{"compound": "PRhSe", "space_group": "P213", "method": "r²SCAN", "band edge's slope at 300 K (conduction edge at a fixed lattice) [meV/K]": -0.13, "band edge's zero point shift (conduction edge at a fixed lattice) [meV]": -26, "band edge's shift at 300 K (conduction edge at a fixed lattice) [meV]": -49}
{"compound": "BaTa6O16 (barium tantalum oxide)", "space_group": "Amm2", "system": "Ba-site vacancy", "method": "r2SCAN with HSE06 band edges", "remark": "By its imaginary polar vibration the perfect crystal would distort at 0 K, and these numbers are for the undistorted form", "unpaired electrons (charge -1)": 1, "unpaired electrons (charge -2)": 0.00}
{"compound": "ordered Sr0.5Ca0.5Zn", "space_group": "Amm2", "method": "r²SCAN", "unscreened plasma energy of free electrons [eV]": 4.57, "least unscreened plasma energy over polarisations [eV]": 3.06, "lowest plasmon [eV]": 10.02, "plasmonic quality −ε1/ε2 at 633 nm": 1.4, "sunlight absorbed by an opaque piece [%]": 28, "daylight through a 10 nm film [%]": 50}
{"compound": "Ag2TiTe3", "space_group": "C2/m", "method": "r2SCAN+rVV10", "elastic constant (C46) [GPa]": 1.0}
{"compound": "Sr2CuZn2P3 (strontium copper zinc phosphide)", "space_group": "P63/mmc", "system": "holes", "method": "HSE06 + SOC", "Seebeck coefficient at 300 K (doping 1e+18 per cm³) [μV/K]": 459, "Seebeck coefficient at 300 K (doping 1e+19 per cm³) [μV/K]": 268, "Seebeck coefficient at 300 K (doping 1e+20 per cm³) [μV/K]": 108}
{"compound": "YScS3 (yttrium scandium sulfide)", "space_group": "C2/m", "method": "PET-OMAD-S+D3(BJ) (machine-learned potential)", "volume [Å³ per atom]": 21}
{"compound": "MoGaAl", "space_group": "Cmcm", "system": "(010) surface", "method": "r²SCAN", "remark": "on (010), with the saddle 0.58 eV below the gas", "barrier to splitting gaseous H2 in r2SCAN [eV]": 0}
{"compound": "NbCoRhCu", "space_group": "F-43m", "method": "r²SCAN", "states at the Fermi level [per eV per atom]": 0.35}
{"compound": "Y2FeC4", "space_group": "Ibam", "method": "r²SCAN", "rms displacement at 298 K (Y, a) [Å]": 0.070, "rms displacement at 298 K (Y, b) [Å]": 0.073, "rms displacement at 298 K (Y, c) [Å]": 0.063, "rms displacement at 298 K (Fe, a) [Å]": 0.057, "rms displacement at 298 K (Fe, b) [Å]": 0.082, "rms displacement at 298 K (Fe, c) [Å]": 0.060}
{"compound": "Y-Ir-Ni-Al compound Y2IrNiAl", "space_group": "Imm2", "system": "substitutional Pd impurity at the Ir site, Pd doping level: 16.7%", "method": "HSE12s", "density of states within about 0.4 eV of the Fermi level [states/eV per atom]": 0.579}
{"compound": "Y3NiIn3Ga2", "space_group": "P-62m", "method": "r²SCAN", "mean Bader charge (Y) [e]": 1.58, "mean Bader charge (Ni) [e]": -0.93, "mean Bader charge (In) [e]": -0.38, "mean Bader charge (Ga) [e]": -1.34}
{"compound": "Fe-Pd-Pt compound Fe2PdPt9", "space_group": "P4/mmm", "method": "r2SCAN + SOC", "magnetic anisotropy constant [MJ/m³]": -1.19, "magnetic anisotropy energy [meV per magnetic atom]": -0.66, "spin magnetisation [T]": 0.66}
{"compound": "Ti-Zn-Bi compound TiZnBi", "space_group": "I4/mmm", "method": "PBEsol", "theoretical band gap [eV]": 0.0}
{"compound": "Sc2GeS4", "space_group": "Pnma", "system": "(100) surface, ending in S over Ge, from the bulk band edges", "method": "r²SCAN", "surface ionization energy [eV]": 5.4}
{"compound": "Zr-Pd-Pt compound Zr2Pd4Pt", "space_group": "C2/m", "method": "r²SCAN", "unscreened plasma energy of free electrons [eV]": 3.68, "least unscreened plasma energy over polarisations [eV]": 3.29, "lowest plasmon [eV]": 10.04, "sunlight absorbed by an opaque piece [%]": 48, "daylight through a 10 nm film [%]": 24, "width of hyperbolic range [eV]": 0.00}
{"compound": "ordered VI1.5Br1.5", "space_group": "Pm", "method": "r2SCAN+U+rVV10", "energy above hull [meV/atom]": 50, "density [g/cm³]": 4.62, "formation energy with spin-orbit coupling [eV/atom]": -0.768}